Calculated properties

r2SCAN+rVV10 gives CsNaHg2S3 [Pmm2] a magnetic moment of 0.00 μB/formula unit. r2SCAN+U predicts that K2Ti3F12 [No. 107] has a magnetic moment of 0.00 μB/formula unit. r2SCAN+U gives kosmochlor (NaCrSi2O6) (remark: the magnetic order is undecided) a total magnetic moment of 3.0 μB per formula unit. r2SCAN predicts that Cr2AsO6 [No. 136] has a magnetic moment per formula unit of 5.00 μB.